Calculated properties

* In3Ga [Pm-3m]: r2SCAN unit cell volume (4 atoms) 96.46 Å³, volume per atom 24.11 Å³
* As1 Ba2 N4 V1 [No. 99]: SevenNet-l3i5 (machine-learned potential) unit-cell volume (8 atoms) 129.9 Å³
* rocksalt NaF [No. 225]: r2SCAN cell volume 95.92 Å³, number of formula units Z 4
* perovskite RbMnF3 [Pm-3m]: r2SCAN+D3 unit cell volume (Z = 1) 75.20 Å³
* Cl3 Mg1 Tl1 [No. 63]: r2SCAN+rVV10 unit cell volume (Z = 4) 479.4 Å³
* Ce4Cu3PtIn2 [Amm2]: PBEsol unit-cell volume (Z = 2) 431.1 Å³
* defect chalcopyrite ZnGa$_{2}$Se$_{4}$: r2SCAN unit cell volume 338.9 Å³, number of atoms in the cell 14
* Be1 F4 Li2 [No. 148]: BLYP unit-cell volume (hexagonal axes, Z = 18) 1429 Å³, volume per atom 11.34 Å³
* Ge1 O6 Si1 Zr1 [No. 3]: SevenNet-l3i5 (machine-learned potential) volume of the unit cell (Z = 1) 168.5 Å³, volume per atom 18.73 Å³
* Be1 C1 Mg1 [No. 194]: r2SCAN unit cell volume (6 atoms) 57.00 Å³
* BaCuGe [P-6m2]: r2SCAN unit cell volume (Z = 1) 77.91 Å³
* Co1 Sn1 [No. 221]: r2SCAN cell volume 30.84 Å³, number of formula units Z 1
* Cl1 In1 O1 [No. 59]: r2SCAN unit cell volume 121.1 Å³, number of atoms in the cell 6
* Ir1 Pd1 Sb4 [No. 14]: r2SCAN unit cell volume (12 atoms) 273.4 Å³
* HfWCN [P3m1]: PBEsol unit cell volume 43.07 Å³, number of formula units Z 1
* Ni2 Ti1 [No. 227]: OFR2 unit-cell volume (24 atoms) 290.7 Å³, volume per atom 12.11 Å³
* GaV4S8 [F-43m]: r2SCAN0 unit cell volume 974.5 Å³, number of atoms in the cell 52
* C$_{7}$H$_{12}$CuN$_{5}$S$_{3}$ [No. 11]: r2SCAN+rVV10 unit cell volume 584.1 Å³, number of atoms in the cell 56, volume per atom 10.43 Å³
* Ga5 Mg1 [No. 155]: PBEsol conventional cell volume (hexagonal axes, 18 atoms) 324.1 Å³
* Heusler UNi$_{2}$In: SevenNet-l3i5 (machine-learned potential) unit cell volume (Z = 4) 270.4 Å³, volume per atom 16.90 Å³
* Ba1 Pb1 Sr1 [No. 216]: LC-ωPBE unit cell volume 555.8 Å³, number of formula units Z 4
* NiAs-type SnCu [No. 194]: PET-OMat-S (machine-learned potential) volume of the conventional unit cell (Z = 2) 77.63 Å³
* Sb6 Se5 Sn3 Te7 [No. 1]: r2SCAN+rVV10 cell volume V (Z = 1) 639.5 Å³, volume per atom 30.45 Å³
* Hf2 O8 Pb1 Si1 [No. 3]: PBEsol cell volume V 136.0 Å³, number of formula units Z 1, volume per atom 11.33 Å³